Calculated properties

ZrTi4Cu in P4/mmm
functional: r2SCAN
EFG tensor eigenvalue Vzz for Zr: -9.43 ×10²¹ V/m²
ηQ(Zr): 0.00
abs(CQ) for Zr: 40.1 MHz
highest-frequency Zr NQR line: 12.0 MHz
EFG tensor eigenvalue Vzz for Cu: -4.32 ×10²¹ V/m²
ηQ(Cu): 0.00

Hf6InAl in P4/mmm
functional: r2SCAN
EFG tensor eigenvalue Vzz for In: 1.37 ×10²¹ V/m²
ηQ(In): 0.00
abs(CQ) for In: 25.6 MHz
highest-frequency In NQR line: 4.26 MHz
EFG tensor eigenvalue Vzz for Al: -0.26 ×10²¹ V/m²
ηQ(Al): 0.00